| Crystal | Symmetry | System | Theory | Remark | Result | lab value |
|---|---|---|---|---|---|---|
| orthorhombic Ra2CmO4 | Pbam | - | r²SCAN | - | net moment 0.00 μB per formula unit | - |
| HfSnO4 | P21212 | - | an optimally tuned hybrid (PBE-based) | - | tuned share of exact exchange at short range 25.5 %; spread of the Wannier function that it's tuned on 0.95 Å² | - |
| rhombohedral IrCo3Ni(11-20) slab | R3m | 3.8 Å film | GGA-PBEsol | - | surface energy 2.8 J/m2 | - |
| monoclinic Na3Sr2RuO6 | C2/m | - | r²SCAN | - | distance to the next valence band of its spin 0.02 eV | - |
| trigonal K3Mg2MnF9 | P-3m1 | - | r2SCAN+U | - | mean electron effective mass 0.54 m_e | - |
| trigonal ordered Ta1.5Nb1.5WC2 | P3m1 | - | BEEF-vdW | - | density of states within about 0.4 eV of the Fermi level 0.382 states/eV per atom | - |
| pyrite-type MgTe2 | - | - | LDA | - | computed band gap 0.9 eV | - |
| hexagonal LaCuAl | P-62m | - | r²SCAN | - | absorption of a small sphere in water (400 to 700 nm) 16 μm²/μm³; absorption of a small sphere in water (700 to 1350 nm) 4.3 μm²/μm³ | - |
| rhombohedral Zr2Pt3In2 | R-3m | - | SevenNet-l3i5 (machine-learned potential) | - | bulk modulus 120 GPa | - |
| monoclinic BiAsSe3 | P21/m | - | r2SCAN+rVV10 | elastically unstable | elastic constant (C44) -9.5 GPa; elastic constant (C55) 6.2 GPa; elastic constant (C66) 3.6 GPa; elastic constant (C15) -5.2 GPa; elastic constant (C25) -3.1 GPa; elastic constant (C35) 4.6 GPa | - |
| orthorhombic YFe | Cmcm | - | r²SCAN | - | nearest neighbours (Fe–Fe) 2.43 Å; nearest neighbours (Y–Fe) 2.97 Å | - |
| tetragonal MoFeCo6 | P4/mmm | - | r²SCAN | - | absorption of a small sphere in water (400 to 700 nm) 8.8 μm²/μm³; absorption of a small sphere in water (700 to 1350 nm) 2.4 μm²/μm³ | - |
| monoclinic Ga4Al2P3Sb3 | Cm | - | PET-MAD-S 1.6 (machine-learned potential) | - | formation energy -0.3 eV/atom | - |
| orthorhombic MgNb2S4(130) slab | Pnnm | top layer S, then S and 2 Nb, from the bulk band edges | r²SCAN | - | surface electron affinity 4.0 eV | - |
| monoclinic Co2Pt2CuRu2 | Pm | - | GGA-PBEsol | - | volume 13 Å³/atom | - |
| orthorhombic Cu2MgO3 | Pmmn | - | r2SCAN+U | - | largest atomic moment 0.63 μB; magnetisation 0.00 T; lead of parallel spins over the best other order -85 meV per magnetic atom | ordered moment = 0.32 μB (for Cu) |